Computed values

## monoclinic Hf6N5 (C2/m, #12), (001) slab, half a layer of N termination above 3 Hf
DFT (r2SCAN) results
mean tensile surface stress (τ11 + τ22)/2: 1.0 N/m

## hexagonal PtCu (P-6m2, #187), (10-10) slab
DFT (r2SCAN) results
surface energy σ: 1.8 J/m^2

## tetragonal MgIr4Ge6 (I-42m, #121)
DFT (r2SCAN) results
remark: metallic, and in good metals electrons carry most of the heat
K/G: 2.14
longitudinal sound velocity vL: 5.02 km/s
shear sound velocity: 2.69 km/s
average sound speed v_avg: 3.01 km/s
Debye temperature TD: 346 K
lower limit of lattice thermal conductivity: 0.86 W/m·K

## tetragonal Sc4RuPt3 (I4/mmm, #139)
DFT (r2SCAN) results
V/N: 17 A^3/atom

## TaOI2 (C2/m), Ta vacancy
r2SCAN+rVV10 with HSE06 band edges results
remark: further charges may be stable
(1-/2-) charge transition level above the VBM: 1.25 eV
(1-/2-) charge transition level below the CBM: 0.42 eV
(2-/3-) charge transition level above the VBM: 1.31 eV
(2-/3-) charge transition level below the CBM: 0.37 eV

## C16H21BrO (P21)
r2SCAN+rVV10 shifted to the HSE06 gap results
direct optical absorption onset E_onset at 1 μm⁻¹: 4.85 eV
calculated excess of the optical onset over the energy gap: 0.25 eV
direct optical absorption onset E_onset at 10 μm⁻¹: 4.89 eV
direct absorption coefficient at 589 nm: 0.00 per μm
ideal solar cell efficiency for a 0.5 μm thick absorber with direct absorption only: 0.0 %

## monoclinic neptunium(IV) fluoride (C2/c, #15)
DFT (r2SCAN) results
nearest-neighbour Np–F distance: 2.21 Å

## trigonal Ga3AlN4 (P3m1, #156), ε_[0001] = -1.6%, uniaxial
GFN1-xTB (tight binding) results
E(ε) − E(0): 1.801 meV/atom
σ_uniaxial (tensile > 0): -2.832 GPa